Simulation summary

At the r²SCAN+rVV10 level, WIrGe3 [P-4c2, No. 116] shows a cell volume of 324.8 Å³ and a number of atoms in the cell of 20.
At the PET-OMat-S (machine-learned potential) level, olivine LiFeAsO4 [Pnma] (remark: not the ground state) shows a volume of the conventional unit cell of 326.4 Å³, a number of atoms in the cell of 28 and a volume per atom of 11.66 Å³.
At the HSE06 level, Rh2Ir4In7Sn [Pm, No. 6] shows a unit cell volume (14 atoms) of 286.0 Å³ and a volume per atom of 20.43 Å³.
At the PET-OMat-S (machine-learned potential) level, AlVC2 [P63mc, No. 186] shows a unit cell volume (8 atoms) of 94.55 Å³.
At the PET-MAD-S 1.6 (machine-learned potential) level, Lu4Al3GaC4 [Cm] shows a volume of the conventional unit cell of 362.5 Å³ and a number of formula units Z of 2.
According to rev-vdW-DF2, NbSe2H [R3m] has a cell volume (hexagonal axes) of 204.4 Å³ and a number of atoms in the cell of 12.
According to r2SCAN, Zr4Ni5Au3Sn4 [P-43m] has a unit cell volume of 273.7 Å³ and a number of atoms in the cell of 16.
At the r²SCAN+rVV10 level, Sr2SBr2 [P-3m1] shows a unit-cell volume (5 atoms) of 161.6 Å³.
At the MS2 level, Pb3Bi2S6 [Cmcm, No. 63] shows a unit cell volume of 1133 Å³ and a number of atoms in the cell of 44.
According to r²SCAN+U, K3Mo5O15 [P4/mbm, No. 127] has a unit-cell volume (46 atoms) of 586.5 Å³.
According to r2SCAN, ThTi2N4 [Pnma, No. 62] has a cell volume V of 330.4 Å³ and a number of atoms in the cell of 28.
At the SCAN level, AuPt [P4/mmm, No. 123] shows a conventional cell volume (2 atoms) of 31.78 Å³.
According to r2SCAN, DyBi2O4Cl [P4/mmm, No. 123] has a conventional cell volume (Z = 1) of 133.8 Å³.
At the BEEF-vdW level, Ag2GeSSe2 [Cmc21, No. 36] shows a cell volume (Z = 4) of 624.9 Å³.
At the r2SCAN level, Ta3Co4Ge2Si2 [Immm, No. 71] shows a conventional cell volume of 289.9 Å³ and a number of atoms in the cell of 22.
At the EAM (force field) level, Ta2TiW3Mo10 [Pmmm, No. 47] shows a unit cell volume (16 atoms) of 257.0 Å³ and a volume per atom of 16.06 Å³.
At the PET-OMat-S (machine-learned potential) level, NbAu3 [P4/nmm, No. 129] shows a unit cell volume (8 atoms) of 145.4 Å³ and a volume per atom of 18.17 Å³.
At the PET-MAD-S 1.6 (machine-learned potential) level, Cd3Hg2Se2Te3 [Cm] shows a unit cell volume of 656.8 Å³ and a number of atoms in the cell of 20.
At the r2SCAN level, HfGaAlSi [I-4m2, No. 119] shows a unit-cell volume of 129.5 Å³ and a number of atoms in the cell of 8.
At the r2SCAN level, SmOs2Si2 [I4/mmm, No. 139] shows a unit cell volume of 170.5 Å³ and a number of atoms in the cell of 10.
At the PET-MAD-S 1.6 (machine-learned potential) level, HfO2 [Pca21] shows a unit-cell volume (12 atoms) of 133.7 Å³.
According to LDA, cinnabar (HgS) has a unit cell volume (Z = 3) of 131.6 Å³.
At the r²SCAN+rVV10 level, Zn4In3Ga3As6Te4 [Pc, No. 7] shows a unit cell volume of 1051 Å³ and a number of formula units Z of 2.
According to r2SCAN, ReTc3 [P63/mmc, No. 194] has a unit-cell volume (8 atoms) of 114.6 Å³.